MACE-MPA-0 (machine-learned potential) gives cubic Y3GaN (Pm-3m, No. 221) a cell volume per atom of 21.5 A^3/atom.

r2SCAN+D3(BJ) gives BeAg2SnTe4 (I-4) a cell volume per atom of 29.7 A^3/atom.

DFT (r2SCAN) predicts that tetragonal BeCdSi2As4 (I-4, No. 82) has a harmonic mean of the directional hole effective masses of 0.224 m₀.

DFT (r2SCAN) gives a random solid solution of SnxS1−xO2 (x = 0.929) (P4_2/mnm, No. 136) a ΔH_mix of -18.9 meV atom⁻¹, an interaction parameter Ω of -0.854 eV per shared site, a crystallographic density D_x of 6.59 g cm⁻³ and a relative volume of mixing ΔV_mix/V_Vegard of 1.6 %.

hybrid DFT (HSE06) predicts that La_Hf-F_O in hafnium zirconate (HfZrO4) (Pc, No. 7) (atomically ordered alloy) (remark: shallow levels aren't counted) has a lowest stable charge state of -2 e.

r2SCAN+rVV10 gives rhombohedral SrCa8As6 (R-3, No. 148) an electron effective mass in the ab plane of 1.1 m₀ and a c-axis electron effective mass of 0.84 m₀.

DFT (r2SCAN) predicts that rhombohedral CuGePSe (R3m, No. 160) has an elastic constant C11 of 116 GPa, an elastic constant C12 of 58.8 GPa, an elastic constant C13 of 48.3 GPa, an elastic constant C33 of 160 GPa, an elastic constant C44 of 39.0 GPa and an elastic constant C14 of -9.7 GPa.

DFT (r2SCAN) predicts that orthorhombic Cr8P5 (Amm2, No. 38) has a Drude plasma energy ħΩ_p of 1.66 eV, an RMS Fermi velocity of 1.89 ×10⁵ m/s, a resistivity–mean free path product (ρλ) of 37.7 ×10⁻¹⁶ Ω m², a minimum plasma frequency of 0.84 eV, a largest principal plasma frequency of 2.32 eV and a ρ_0λ along the best axis of 21.7 ×10⁻¹⁶ Ω m².

DFT (r2SCAN) gives cubic V6GaSi (Pm-3, No. 200) an unscreened free-carrier plasma energy ħω_p of 3.51 eV, a position of the lowest plasmon resonance of 19.69 eV, a fraction of incident sunlight absorbed by an opaque specimen of 37 %, a luminous transmittance of a 10 nm thick film of 15 % and an interband ε_2 averaged over 800–2500 nm of 46.

GAM predicts that rhombohedral nickel cyanamide (NiCN2) (R-3m, No. 166) (under biaxial strain of -4.5% in the (0001) plane) has a largest on-site spin moment of 1.243 μ_B, a strain-induced change in total energy of 24.15 meV atom⁻¹ and a mean biaxial stress (tension positive) of -8.346 GPa.

r2SCAN+rVV10 predicts that monoclinic sulfur(VI) oxide (SO3) (P2_1/c, No. 14) has an electric field gradient V_zz at S of -10.9 ×10²¹ V/m², a η of the EFG at S of 0.42, a magnitude of C_Q(S) of 18.3 MHz and a frequency of the uppermost S NQR line of 9.41 MHz.

hybrid DFT (HSE06) predicts that TlCaTiCl6 (C2/c) has a largest unsigned sphere-projected magnetic moment among titanium sites of 0.83 μ_B.

DFT (r2SCAN) predicts that the Au_Zn defect in tetragonal zinc gallium sulfide (ZnGa2S4) (P-42m, No. 111) (1 out of 4) has a total magnetic moment per cell of 1 μ_B and a largest on-site spin moment of 0.213 μ_B.

DFT (PBEsol) predicts that cubic MnIrCuZn (F-43m, No. 216) (remark: not the ground state) has a cell volume per atom of 13.0 A^3/atom.

r2SCAN+rVV10 gives cubic NaCl (100)/rhombohedral Sr3V2O8 (0001) a work of separation W_sep of 0.535 J/m^2, a minimum atom–atom distance between film and substrate of 2.20 Å and a dipole-induced potential shift at the interface of 1.68 eV.

DFT (r2SCAN) predicts that Ni3CuAl3 (R3m) has a cell volume per atom of 12.4 A^3/atom.

hybrid DFT (HSE06) predicts that the Au_Hf defect in amorphous hafnium-oxygen (33.3 at.% Hf and 66.7 at.% O) (mean across sites) (remark: this method failed its lab check; a learned potential made the glass) has an effective correlation energy U for charge state -2 of -0.29 eV.

DFT (r2SCAN) predicts that Ba2InSn6 (P-3m1) has a magnitude of C_Q(In) of 74.4 MHz, a frequency of the uppermost In NQR line of 12.4 MHz, an electric field gradient V_zz at Sn of 10.1 ×10²¹ V/m² and a η of the EFG at Sn of 0.50.

SOGGA gives tetragonal ZrVCu2Ge4 (P4mm, No. 99) an enthalpy of formation of -0.41 eV/atom.

rev-vdW-DF2 predicts that monoclinic copper germanium sulphide (Cc, No. 9) has an incompressibility of 76 GPa.

DFT (r2SCAN) predicts that Sc3MnGa3 (C2/m) has a fractional change in magnetic moment per fractional change in volume of 0.61 and an incompressibility K of 83.1 GPa.

hybrid DFT (HSE06) gives monoclinic MgFeF5 (C2/c, No. 15) a theoretical electronic band gap of 5.04 eV.

DFT (r2SCAN) predicts that tetragonal Mg5CuZn (P4/mmm, No. 123) has a magnitude of C_Q(Zn) of 2.33 MHz and a frequency of the uppermost Zn NQR line of 0.700 MHz.

hybrid DFT (HSE06) gives rhombohedral In3Ga2P2Bi3 (R3m, No. 160) (in the unit cell of In3Ga2P2Sb3) a theoretical electronic band gap of 0.00 eV.